DFT results

- monoclinic B₁₂C₂Mg, n-type carriers: HSE06 with spin–orbit coupling Seebeck coefficient at 300 K (doping 1e+18 per cm³) -386 μV/K, Seebeck coefficient at 300 K (doping 1e+19 per cm³) -199 μV/K, Seebeck coefficient at 300 K (doping 1e+20 per cm³) -96 μV/K, Seebeck coefficient at 300 K (doping 1e+21 per cm³) -44 μV/K
- Cu2O3 [Fdd2], holes: r2SCAN with spin–orbit coupling (remark: The undoped crystal's own electrons and holes change the coefficient by 10 μV/K or more up to 10¹⁸ per cm³ at 300 K, up to 10²⁰ at 600 K and up to 10²¹ at 900 K, and the second set's often at heavier doping and lower temperature too. Those values, of which some even have their sign reversed, hang on the gap, and on giving electrons and holes the same relaxation time. r2SCAN usually makes a gap too narrow. HSE06 gives these bands a gap of 1.52 eV; The holes are so heavy that they may hop rather than move in bands, which the calculation assumes) Seebeck coefficient at 300 K (doping 1e+18 per cm³) 493 μV/K, Seebeck coefficient at 300 K (doping 1e+19 per cm³) 658 μV/K, Seebeck coefficient at 300 K (doping 1e+20 per cm³) 465 μV/K, Seebeck coefficient at 300 K (doping 1e+21 per cm³) 268 μV/K
- Sr2Mg2As3 [C2/m], holes: HSE06 with spin–orbit coupling Seebeck coefficient at 300 K (doping 1e+18 per cm³) 487 μV/K, Seebeck coefficient at 300 K (doping 1e+19 per cm³) 292 μV/K, Seebeck coefficient at 300 K (doping 1e+20 per cm³) 120 μV/K, Seebeck coefficient at 300 K (doping 1e+21 per cm³) 7 μV/K
- InV3O9 [C2/c], holes: r2SCAN with spin–orbit coupling (remark: The holes are so heavy that they may hop rather than move in bands, which the calculation assumes) Seebeck coefficient at 300 K (doping 1e+18 per cm³) 740 μV/K, Seebeck coefficient at 300 K (doping 1e+19 per cm³) 542 μV/K, Seebeck coefficient at 300 K (doping 1e+20 per cm³) 343 μV/K, Seebeck coefficient at 300 K (doping 1e+21 per cm³) 143 μV/K
- Ba₄Nb₂O₁₂Te [R3m], n-type carriers: r2SCAN with spin–orbit coupling Seebeck coefficient at 300 K (doping 1e+18 per cm³) -612 μV/K, Seebeck coefficient at 300 K (doping 1e+19 per cm³) -416 μV/K, Seebeck coefficient at 300 K (doping 1e+20 per cm³) -238 μV/K, Seebeck coefficient at 300 K (doping 1e+21 per cm³) -135 μV/K
- octalithium silicate [P6₃cm], hole carriers: r2SCAN with spin–orbit coupling (remark: The holes are so heavy that they may hop rather than move in bands, which the calculation assumes) Seebeck coefficient at 300 K (doping 1e+18 per cm³) 795 μV/K, Seebeck coefficient at 300 K (doping 1e+19 per cm³) 597 μV/K, Seebeck coefficient at 300 K (doping 1e+20 per cm³) 399 μV/K, Seebeck coefficient at 300 K (doping 1e+21 per cm³) 207 μV/K
- BaCa₄Se₅ [C2/m], hole carriers: r2SCAN with spin–orbit coupling Seebeck coefficient at 300 K (doping 1e+18 per cm³) 496 μV/K, Seebeck coefficient at 300 K (doping 1e+19 per cm³) 301 μV/K, Seebeck coefficient at 300 K (doping 1e+20 per cm³) 127 μV/K, Seebeck coefficient at 300 K (doping 1e+21 per cm³) 33 μV/K
- AsPSiZn [I2₁2₁2₁], hole carriers: HSE06 with spin–orbit coupling Seebeck coefficient at 300 K (doping 1e+18 per cm³) 450 μV/K, Seebeck coefficient at 300 K (doping 1e+19 per cm³) 268 μV/K, Seebeck coefficient at 300 K (doping 1e+20 per cm³) 130 μV/K, Seebeck coefficient at 300 K (doping 1e+21 per cm³) 50 μV/K
- In₂MgO₆Sn [R3], hole carriers: r2SCAN with spin–orbit coupling Seebeck coefficient at 300 K (doping 1e+18 per cm³) 760 μV/K, Seebeck coefficient at 300 K (doping 1e+19 per cm³) 561 μV/K, Seebeck coefficient at 300 K (doping 1e+20 per cm³) 363 μV/K, Seebeck coefficient at 300 K (doping 1e+21 per cm³) 170 μV/K
- IN₃Rb₂ [P4/mbm], hole carriers: HSE06 with spin–orbit coupling Seebeck coefficient at 300 K (doping 1e+18 per cm³) 638 μV/K, Seebeck coefficient at 300 K (doping 1e+19 per cm³) 441 μV/K, Seebeck coefficient at 300 K (doping 1e+20 per cm³) 257 μV/K, Seebeck coefficient at 300 K (doping 1e+21 per cm³) 139 μV/K
- F₈Na₂U [I4/mmm], n-type carriers: r2SCAN with spin–orbit coupling (remark: The electrons are so heavy that they may hop rather than move in bands, which the calculation assumes) Seebeck coefficient at 300 K (doping 1e+18 per cm³) -865 μV/K, Seebeck coefficient at 300 K (doping 1e+19 per cm³) -666 μV/K, Seebeck coefficient at 300 K (doping 1e+20 per cm³) -468 μV/K, Seebeck coefficient at 300 K (doping 1e+21 per cm³) -267 μV/K
- NbO(PO4) [Pna21], holes: r2SCAN with spin–orbit coupling Seebeck coefficient at 300 K (doping 1e+18 per cm³) 700 μV/K, Seebeck coefficient at 300 K (doping 1e+19 per cm³) 502 μV/K, Seebeck coefficient at 300 K (doping 1e+20 per cm³) 305 μV/K, Seebeck coefficient at 300 K (doping 1e+21 per cm³) 115 μV/K
- S-FAP [P6₃/m], hole carriers: r2SCAN with spin–orbit coupling (remark: The holes are so heavy that they may hop rather than move in bands, which the calculation assumes) Seebeck coefficient at 300 K (doping 1e+18 per cm³) 752 μV/K, Seebeck coefficient at 300 K (doping 1e+19 per cm³) 553 μV/K, Seebeck coefficient at 300 K (doping 1e+20 per cm³) 355 μV/K, Seebeck coefficient at 300 K (doping 1e+21 per cm³) 161 μV/K
- S₄SiZn₂ [I-42m], hole carriers: r2SCAN with spin–orbit coupling Seebeck coefficient at 300 K (doping 1e+18 per cm³) 548 μV/K, Seebeck coefficient at 300 K (doping 1e+19 per cm³) 353 μV/K, Seebeck coefficient at 300 K (doping 1e+20 per cm³) 184 μV/K, Seebeck coefficient at 300 K (doping 1e+21 per cm³) 104 μV/K
- I₂PdTe [P-1], hole carriers: HSE06 with spin–orbit coupling Seebeck coefficient at 300 K (doping 1e+18 per cm³) 476 μV/K, Seebeck coefficient at 300 K (doping 1e+19 per cm³) 280 μV/K, Seebeck coefficient at 300 K (doping 1e+20 per cm³) 123 μV/K, Seebeck coefficient at 300 K (doping 1e+21 per cm³) 56 μV/K
- ZrSe2 [P63mc], holes: HSE06 with spin–orbit coupling Seebeck coefficient at 300 K (doping 1e+18 per cm³) 443 μV/K, Seebeck coefficient at 300 K (doping 1e+19 per cm³) 257 μV/K, Seebeck coefficient at 300 K (doping 1e+20 per cm³) 111 μV/K, Seebeck coefficient at 300 K (doping 1e+21 per cm³) 27 μV/K
- half-Heusler DyNiSb, n-type carriers: HSE06 Seebeck coefficient at 300 K (doping 1e+18 per cm³) -581 μV/K, Seebeck coefficient at 300 K (doping 1e+19 per cm³) -383 μV/K, Seebeck coefficient at 300 K (doping 1e+20 per cm³) -190 μV/K, Seebeck coefficient at 300 K (doping 1e+21 per cm³) -48 μV/K
- silver(I) iodide [F-43m], hole carriers: r2SCAN with spin–orbit coupling Seebeck coefficient at 300 K (doping 1e+18 per cm³) 511 μV/K, Seebeck coefficient at 300 K (doping 1e+19 per cm³) 315 μV/K, Seebeck coefficient at 300 K (doping 1e+20 per cm³) 137 μV/K, Seebeck coefficient at 300 K (doping 1e+21 per cm³) 39 μV/K
- La₂O₅S₂Ti₂ [I4/mmm], n-type carriers: r2SCAN with spin–orbit coupling (remark: The undoped crystal's own electrons and holes change the coefficient by 10 μV/K or more up to 10¹⁸ per cm³ at 900 K, and the second set's often at heavier doping and lower temperature too. Those values hang on the gap, and on giving electrons and holes the same relaxation time. r2SCAN usually makes a gap too narrow. HSE06 gives these bands a gap of 1.98 eV) Seebeck coefficient at 300 K (doping 1e+18 per cm³) -568 μV/K, Seebeck coefficient at 300 K (doping 1e+19 per cm³) -370 μV/K, Seebeck coefficient at 300 K (doping 1e+20 per cm³) -178 μV/K, Seebeck coefficient at 300 K (doping 1e+21 per cm³) -32 μV/K
- C₁₂H₈FeN₁₀ [C2/m], n-type carriers: r2SCAN with spin–orbit coupling (remark: The undoped crystal's own electrons and holes change the coefficient by 10 μV/K or more up to 10¹⁸ per cm³ at 900 K, and the second set's often at heavier doping and lower temperature too. Those values hang on the gap, and on giving electrons and holes the same relaxation time. r2SCAN usually makes a gap too narrow. HSE06 gives these bands a gap of 2.90 eV; The electrons are so heavy that they may hop rather than move in bands, which the calculation assumes) Seebeck coefficient at 300 K (doping 1e+18 per cm³) -706 μV/K, Seebeck coefficient at 300 K (doping 1e+19 per cm³) -507 μV/K, Seebeck coefficient at 300 K (doping 1e+20 per cm³) -310 μV/K, Seebeck coefficient at 300 K (doping 1e+21 per cm³) -117 μV/K
- As₂Se₂Te [R3m], n-type carriers: r2SCAN with spin–orbit coupling (remark: The undoped crystal's own electrons and holes change the coefficient by 10 μV/K or more up to 10¹⁸ per cm³ at 600 K and up to 10¹⁹ at 900 K, and the second set's often at heavier doping and lower temperature too. Those values hang on the gap, and on giving electrons and holes the same relaxation time. r2SCAN usually makes a gap too narrow. HSE06 gives these bands a gap of 0.69 eV) Seebeck coefficient at 300 K (doping 1e+18 per cm³) -363 μV/K, Seebeck coefficient at 300 K (doping 1e+19 per cm³) -208 μV/K, Seebeck coefficient at 300 K (doping 1e+20 per cm³) -97 μV/K, Seebeck coefficient at 300 K (doping 1e+21 per cm³) -49 μV/K
- RbVO₂(SO₄)·3H₂O [P2₁], hole carriers: HSE06 with spin–orbit coupling (remark: The holes are so heavy that they may hop rather than move in bands, which the calculation assumes) Seebeck coefficient at 300 K (doping 1e+18 per cm³) 795 μV/K, Seebeck coefficient at 300 K (doping 1e+19 per cm³) 596 μV/K, Seebeck coefficient at 300 K (doping 1e+20 per cm³) 398 μV/K, Seebeck coefficient at 300 K (doping 1e+21 per cm³) 198 μV/K
- AgFSeSn [P4/nmm], hole carriers: HSE06 with spin–orbit coupling Seebeck coefficient at 300 K (doping 1e+18 per cm³) 643 μV/K, Seebeck coefficient at 300 K (doping 1e+19 per cm³) 444 μV/K, Seebeck coefficient at 300 K (doping 1e+20 per cm³) 246 μV/K, Seebeck coefficient at 300 K (doping 1e+21 per cm³) 65 μV/K
- tetragonal CsAuCl3 perovskite [I4/mmm], electrons: r2SCAN with spin–orbit coupling (remark: The undoped crystal's own electrons and holes change the coefficient by 10 μV/K or more up to 10¹⁸ per cm³ at 600 K and up to 10¹⁹ at 900 K, and the second set's often at heavier doping and lower temperature too. Those values hang on the gap, and on giving electrons and holes the same relaxation time. r2SCAN usually makes a gap too narrow. HSE06 gives these bands a gap of 0.94 eV) Seebeck coefficient at 300 K (doping 1e+18 per cm³) -518 μV/K, Seebeck coefficient at 300 K (doping 1e+19 per cm³) -320 μV/K, Seebeck coefficient at 300 K (doping 1e+20 per cm³) -127 μV/K, Seebeck coefficient at 300 K (doping 1e+21 per cm³) -18 μV/K
- HSeY [P-6m2], n-type carriers: r2SCAN with spin–orbit coupling Seebeck coefficient at 300 K (doping 1e+18 per cm³) -340 μV/K, Seebeck coefficient at 300 K (doping 1e+19 per cm³) -157 μV/K, Seebeck coefficient at 300 K (doping 1e+20 per cm³) -55 μV/K
- Al₄C₆Zr₃ [R-3m], n-type carriers: HSE06 with spin–orbit coupling Seebeck coefficient at 300 K (doping 1e+20 per cm³) -2 μV/K, Seebeck coefficient at 300 K (doping 1e+21 per cm³) -2 μV/K
- InAl3Te4 [P63mc], electrons: r2SCAN with spin–orbit coupling (remark: The undoped crystal's own electrons and holes change the coefficient by 10 μV/K or more up to 10¹⁸ per cm³ at 900 K, and the second set's often at heavier doping and lower temperature too. Those values hang on the gap, and on giving electrons and holes the same relaxation time. r2SCAN usually makes a gap too narrow. HSE06 gives these bands a gap of 1.27 eV) Seebeck coefficient at 300 K (doping 1e+18 per cm³) -532 μV/K, Seebeck coefficient at 300 K (doping 1e+19 per cm³) -336 μV/K, Seebeck coefficient at 300 K (doping 1e+20 per cm³) -158 μV/K, Seebeck coefficient at 300 K (doping 1e+21 per cm³) -56 μV/K
- CdHgMg₂Se₄ [I-42m], hole carriers: r2SCAN with spin–orbit coupling Seebeck coefficient at 300 K (doping 1e+18 per cm³) 512 μV/K, Seebeck coefficient at 300 K (doping 1e+19 per cm³) 323 μV/K, Seebeck coefficient at 300 K (doping 1e+20 per cm³) 167 μV/K, Seebeck coefficient at 300 K (doping 1e+21 per cm³) 62 μV/K
- Ba₂FO₃Sc [I4mm], hole carriers: HSE06 with spin–orbit coupling Seebeck coefficient at 300 K (doping 1e+18 per cm³) 646 μV/K, Seebeck coefficient at 300 K (doping 1e+19 per cm³) 448 μV/K, Seebeck coefficient at 300 K (doping 1e+20 per cm³) 250 μV/K, Seebeck coefficient at 300 K (doping 1e+21 per cm³) 80 μV/K
- HfS3 [P21/m], holes: r2SCAN with spin–orbit coupling Seebeck coefficient at 300 K (doping 1e+18 per cm³) 603 μV/K, Seebeck coefficient at 300 K (doping 1e+19 per cm³) 406 μV/K, Seebeck coefficient at 300 K (doping 1e+20 per cm³) 217 μV/K, Seebeck coefficient at 300 K (doping 1e+21 per cm³) 73 μV/K
- Ba₂O₆SrTe [R-3], hole carriers: HSE06 with spin–orbit coupling Seebeck coefficient at 300 K (doping 1e+18 per cm³) 776 μV/K, Seebeck coefficient at 300 K (doping 1e+19 per cm³) 578 μV/K, Seebeck coefficient at 300 K (doping 1e+20 per cm³) 381 μV/K, Seebeck coefficient at 300 K (doping 1e+21 per cm³) 190 μV/K
- tysonite lanthanum trifluoride [P-3c1], hole carriers: r2SCAN with spin–orbit coupling Seebeck coefficient at 300 K (doping 1e+18 per cm³) 633 μV/K, Seebeck coefficient at 300 K (doping 1e+19 per cm³) 436 μV/K, Seebeck coefficient at 300 K (doping 1e+20 per cm³) 247 μV/K, Seebeck coefficient at 300 K (doping 1e+21 per cm³) 116 μV/K